Simulation summary

TaP [P-6m2, #187], +1.2% biaxial strain parallel to (0001) by r2SCAN → electronic DOS in a window of about ±0.2 eV centered on the Fermi energy 0.150 states/eV per atom, E(ε) − E(0) 4.472 meV atom⁻¹, average in-plane normal stress (+ tensile, − compressive) 3.857 GPa
ZrS [P4/nmm, #129], +2.25% shear, axes [100] and [001] by AM05 → electronic DOS in a window of about ±0.2 eV centered on the Fermi energy 0.653 states/eV per atom, E(ε) − E(0) 0.790 meV atom⁻¹, shear stress 0.769 GPa
α-Ca by PBE → electronic DOS in a window of about ±0.2 eV centered on the Fermi energy 1.201 states/eV per atom, average Fermi velocity 4.123 10⁵ m/s, polarization-averaged intraband plasma energy 4.529 eV, orientationally averaged ρλ figure of merit 11.22 10⁻¹⁶ Ω m²
HfB [Fm-3m], on the lattice of HfC by PBEsol → electronic DOS in a window of about ±0.2 eV centered on the Fermi energy 0.479 states/eV per atom, average Fermi velocity 7.394 10⁵ m/s